Computed values

At the r²SCAN+rVV10 level, Si7AsH7 [P1] shows an electron effective mass of 0.49 m_e.
According to r²SCAN+rVV10, KYZrS4 [Pmma] has a volume of 28 Å^3/atom.
According to r²SCAN, PdBaP [P-6m2] has a magnetic moment per atom of 0.0 μ_B/atom.
At the r²SCAN level, Ba2CdC6N6 [C2] shows a ρ_calc of 2.79 g/cm3, an energy above the convex hull of competing phases of 368 meV per atom and a cohesive energy of 5.44 eV atom⁻¹.